First-principles data

crystal & symmetry & system & method & lowest optical phonon at the zone centre (negative if imaginary) [cm⁻¹] \\
\hline
Sn$_6$S$_5$Se & #164 & at the lattice parameters of Pb$_6$S$_5$Se & hybrid DFT (HSE06) & -110.5 \\
YClBr2 & C2/m & +2.25% biaxial strain in the (001) plane & r2SCAN+D3(BJ) & 39.39 \\